Calculated properties

r²SCAN+rVV10 run on Bi2CaRh in Cmcm, #63 finished: unit-cell volume = 394.6 Å³, number of atoms in the cell = 16
DFT-PBE run on tetragonal O4PY finished: unit cell volume = 294.5 Å³, number of atoms in the cell = 24, volume per atom = 12.27 Å³